When RbLuO2 (space group R-3m) is calculated with r²SCAN, the unit-cell volume (hexagonal axes, 12 atoms) is 194.9 Å³.

We ran GGA-PBE on CaMgCl4 (space group P4/mmm) and found that its volume of the unit cell (6 atoms) is 142.8 Å³.